DFT results

Q: What does r2SCAN with HSE06 band edges give for a calcium vacancy defect (Vac_Ca) in ordered Sr0.2Ca0.8O [C2/m] (site 4i at 0.4 0 0.6)?
A: The transition level above valence band (-1/-2) is 1.47 eV and the transition level below conduction band (-1/-2) is 3.70 eV.

Q: What does HSE03 give for Sr2PtAgN [P4/mmm]?
A: The theoretical band gap is 0.00 eV.

Q: What does HSE06+BSE give for double perovskite Cs2NaYbCl6?
A: The binding energy of the lowest direct exciton is 1.629 eV, the energy of the lowest bright exciton is 5.607 eV and the refractive index at 589 nm with excitons is 1.817.

Q: What does r2SCAN give for SrIr2SnSb [P4/nmm]?
A: The nearest neighbours (Ir–Sb) is 2.60 Å, the nearest neighbours (Ir–Sn) is 2.68 Å and the nearest neighbours (Sr–Ir) is 3.40 Å.

Task: estimate the PET-OMAD-S (machine-learned potential) result for ordered In0.75Ga0.25As [P-4m2].
Answer: lowest optical phonon at the zone centre (negative if imaginary) 44.41 cm⁻¹

Task: estimate the SevenNet-l3i5 (machine-learned potential) result for a Pb3CdSeTe3(010) slab [Cm] (8.8 Å film).
Answer: surface energy 0.18 J/m2

Task: estimate the HSE06 result for a random alloy of CuW0.25Mo0.75O4 [P-1].
Answer: theoretical band gap 3.34 eV

Task: estimate the r2SCAN result for Y3Mg4Ag [P4/mmm].
Answer: interband ε2 (3 eV) 9.1 and interband ε2 (5 eV) 4.1

Task: estimate the PBEsol result for a tin atom occupying a phosphorus lattice site (Sn_P) in BaNi2P2O8 [R-3] (1 in 8) (remark: not the ground state).
Answer: substitution energy 5.18 eV

Task: estimate the r2SCAN+rVV10 with HSE06 band edges result for a niobium atom occupying a titanium lattice site (Nb_Ti) in Ba2TiS4 [Pnma] (remark: further charges may be stable).
Answer: emission width at 300 K (hole capture at charge 0) 0.40 eV

Q: What does HSE06 give for MgSe2 [R-3m] (+1.2% biaxial strain in the (0001) plane)?
A: The strain normal to the (0001) plane is -0.474 %.

Task: estimate the r2SCAN result for Sc3Ga [P63/mmc].
Answer: shear modulus 42.4 GPa, Young's modulus 106 GPa, Poisson ratio 0.25, density 4.03 g/cm³, hydrostatic bulk modulus 70.5 GPa and universal anisotropy index 0.08